Zr6CoAu2 [P-62m]
functional: DFT (r2SCAN)
heat of formation: -0.34 eV atom⁻¹

Mg2Hf2As3P [Pm]
functional: hybrid DFT (HSE06)
heat of formation: -0.94 eV atom⁻¹

Zn3PdGa2Al3 [P-62m]
functional: DFT (LDA)
remark: doubtful: it includes the strain energy of another functional's geometry
heat of formation: -0.15 eV atom⁻¹

Na3HfF8 [Cmcm]
functional: DFT (r2SCAN)
heat of formation: -3.20 eV atom⁻¹